r2SCAN+rVV10 run on C14H18Cl2N2O2 in P-1 finished: N 2p electron count per atom (filled states) = 3.9, N 2p-band center vs. VBM (occupied states) = -8.24 eV, Cl 3p electron count per atom (filled states) = 5.7, Cl 3p-band center vs. VBM (occupied states) = -1.57 eV
r2SCAN+U run on BaFe(AsO4)2 in C2/m finished: maximum sphere-projected spin moment = 3.39 μB
r2SCAN+U+rVV10 run on CoS2O6F2 in P-3 finished: K/G = 1.31, longitudinal sound velocity = 4.01 km s⁻¹, transverse sound velocity = 2.47 km s⁻¹, mean sound velocity vm = 2.72 km s⁻¹, Debye temperature TD = 346 K, lower limit of lattice thermal conductivity = 0.91 W/m-K
r2SCANh run on Ba2InTaO6 in Fm-3m finished: volume per atom = 14 Å³ per atom
r2SCAN+rVV10 run on C7H11O15S2Sc3 in P-1 finished: heat of formation = -1.4 eV/atom
r2SCAN+U run on CaMnP2O7 in P21/c finished: Mn 3d electron count per atom (filled states) = 5.2, Mn 3d-band center vs. VBM (occupied states) = -1.86 eV, P 3p electron count per atom (filled states) = 1.1, P 3p-band center vs. VBM (occupied states) = -6.36 eV, O 2p electron count per atom (filled states) = 5.1, O 2p-band center vs. VBM (occupied states) = -3.92 eV
hybrid DFT (HSE06) run on Lu2ZnS4 in Pnma finished: theoretical Eg^dir = 3.35 eV, theoretical band gap including spin-orbit coupling = 3.31 eV; vs experiment: band gap 3.7 eV (olivine type)
r2SCAN with HSE06 band edges run on Ni2Si on Si(001), with segregated Zr (remark: this method failed its lab check) finished: electron Schottky barrier = 0.51 eV, hole Schottky barrier = 0.61 eV
r2SCAN+rVV10 run on Y3In3TiS8 in R-3m finished: u_rms of Y along c at 298 K = 0.120 Å, rms displacement of Y perpendicular to c at 298 K = 0.084 Å, u_rms of In along c at 298 K = 0.208 Å, rms displacement of In perpendicular to c at 298 K = 0.160 Å, u_rms of Ti along c at 298 K = 0.107 Å, rms displacement of Ti perpendicular to c at 298 K = 0.093 Å
DFT (r2SCAN) run on HfZrTiNi3PdAs4 in Pm finished: theoretical band gap including spin-orbit coupling = 0.00 eV
DFT (r2SCAN) run on LiCaSi2 in Pnma finished: density of states at the Fermi level = 0.35 per eV per atom
DFT (r2SCAN) run on TiCrSi4 in P2 finished: volume per atom = 13 Å³ per atom